First-principles data

Within r2SCAN meta-GGA, V12PdSi3 (Pmmm) is found to have a partial DOS of V 3d states at E_F per eV and V atom of 1.17, a partial DOS of Pd 4d states at E_F per eV and Pd atom of 0.30 and a partial DOS of Si 3p states at E_F per eV and Si atom of 0.16. Within r2SCAN meta-GGA, AuCu2Rh (P4/mmm) is found to have a partial DOS of Rh 4d states at E_F per eV and Rh atom of 1.89, a partial DOS of Cu 3d states at E_F per eV and Cu atom of 0.31 and a partial DOS of Au 5d states at E_F per eV and Au atom of 0.064. Within r2SCAN meta-GGA, NbZr (Pmmn) is found to have a partial DOS of Zr 4d states at E_F per eV and Zr atom of 1.12 and a partial DOS of Nb 4d states at E_F per eV and Nb atom of 1.16. Within r2SCAN meta-GGA, Zr3CBi (Cmcm) is found to have a partial DOS of Zr 4d states at E_F per eV and Zr atom of 0.64, a partial DOS of C 2p states at E_F per eV and C atom of 0.066, a partial DOS of Bi 6s states at E_F per eV and Bi atom of 0.010 and a partial DOS of Bi 6p states at E_F per eV and Bi atom of 0.15.